compound  space group  case  method  remark  result
MnI4  P-1, triclinic  Mn-site vanadium, 1 in 6  BEEF-vdW  -  calculated gap between filled and empty levels 0.106 eV
Gd2Y2HO4TeF  I-4m2, tetragonal  -  HSE06  -  largest atomic moment 6.86 μB; magnetisation 0.00 T; lead of parallel spins over the best other order -2 meV per magnetic atom
Mg4Ag5Au  C2/m, monoclinic  -  r2SCAN  -  mean Bader basin volume (Mg) 6.1 Å³; mean Bader basin volume (Ag) 24.6 Å³; mean Bader basin volume (Au) 29.7 Å³
interface of KNbO3 with KSbO3, pseudomorphic on SrTiO3(001)  -  -  a dielectric-dependent hybrid with spin–orbit coupling  this method failed a lab check: barrier for electrons  electron barrier from the first layer into the second -1.92 eV